Calculated properties

formula & space group & functional & remark & result \\
\hline
thallium dichromate & R3m, #160 & r²SCAN & - & unit cell volume (hexagonal axes) 749.8 Å³; number of atoms in the cell 66 \\
Hf2SiGe & Pmmm, #47 & PET-OMAD-S (machine-learned potential) & - & unit cell volume 70.95 Å³; number of atoms in the cell 4 \\
Mg2Zn2S3Se & P3m1, #156 & PBEsol & - & unit cell volume 173.3 Å³; number of formula units Z 1; volume per atom 21.67 Å³ \\
La4RuZn2 & C2/m, #12 & r²SCAN & - & unit cell volume (14 atoms) 391.4 Å³ \\
Pb2Hg2ZnSe5 & I-4m2, #119 & PET-MAD-S 1.6 (machine-learned potential) & - & unit cell volume 636.9 Å³; number of formula units Z 2 \\
MgCuP & P4/nmm, #129 & HSE06 & - & unit cell volume 90.84 Å³; number of formula units Z 2 \\
NiPt & R-3m, #166 & MEAM (force field) & - & unit cell volume (hexagonal axes) 79.17 Å³; number of atoms in the cell 6 \\
BeB2C2 & Pmmn, #59 & r²SCAN & - & unit cell volume 155.6 Å³; number of atoms in the cell 20; volume per atom 7.780 Å³ \\
Rh3Pd2 & R-3m, #166 & r²SCAN & - & unit cell volume (hexagonal axes) 213.5 Å³; number of atoms in the cell 15 \\
MgZn4Se3Te2 & Cm, #8 & HSE06 & - & unit cell volume 522.3 Å³; number of atoms in the cell 20 \\
MgCoCrO4 & P4122, #91 & r²SCAN & - & unit cell volume 276.4 Å³; number of atoms in the cell 28 \\
YCd & Pm-3m, #221 & PBEsol & - & unit cell volume (2 atoms) 50.15 Å³ \\
cubic SrTiO3 & Pm-3m & SCAN & - & unit cell volume 59.76 Å³; number of formula units Z 1 \\
NaLi2Br3 & Cmc21 & PBEsol & - & unit cell volume (24 atoms) 653.8 Å³ \\
YScIn2N4 & Cm, #8 & LDA & - & unit cell volume 198.5 Å³; number of formula units Z 2 \\
Au2ZnSiSe2Te2 & C2, #5 & r²SCAN & - & unit cell volume 422.6 Å³; number of formula units Z 2 \\
Sc6GeSi2Se3 & C2/m & r²SCAN & - & unit cell volume 497.3 Å³; number of atoms in the cell 24 \\
SrCu2Se2 & Fddd, #70 & r²SCAN & - & unit cell volume 859.2 Å³; number of atoms in the cell 40 \\
Lu2YFe3Al3 & R-3m, #166 & r²SCAN & - & unit cell volume (hexagonal axes) 963.4 Å³; number of formula units Z 6 \\
NiRh2Bi6 & Cm & r²SCAN & - & unit cell volume (18 atoms) 458.6 Å³ \\
In2GaAlO6 & R3, #146 & WC & - & unit cell volume (hexagonal axes) 323.0 Å³; number of atoms in the cell 30 \\
YCrSi & P4/nmm & optB88-vdW & not the ground state; doubtful & unit cell volume 107.9 Å³; number of formula units Z 2; volume per atom 17.98 Å³ \\
SnTe3 & P4/mmm, #123 & r²SCAN & - & unit cell volume (4 atoms) 129.6 Å³ \\
Ir3Te2Se4 & C2/m, #12 & r²SCAN & - & unit cell volume (18 atoms) 385.9 Å³ \\